We ran r2SCAN+rVV10 on Na3BaSr2Sb3 in Amm2 and found that its formation energy from the elements is -1.04 eV/atom.

When BaZnAs2O5 in Cmcm is calculated with r2SCAN meta-GGA, the formation energy from the elements is -1.87 eV/atom.